First-principles data

PBEsol predicts that monoclinic Li<sub>2</sub>PdO<sub>3</sub> (C2/m) has a cell volume of 215.1 Å³, a number of atoms in the cell of 24 and a volume per atom of 8.962 Å³.
MACE-MPA-0 (machine-learned potential) gives MgAs4O8 (P-1) (remark: doubtful: a label or description may not fit the structure that was computed) a cell volume of 197.3 Å³ and a number of formula units Z of 1.
LDA gives Ge a cell volume of 174.8 Å³ and a number of atoms in the cell of 8.
r2SCAN gives tetragonal Ca<sub>2</sub>Ni<sub>4</sub>GeSb<sub>3</sub> (P-4m2) a cell volume of 187.1 Å³ and a number of formula units Z of 1.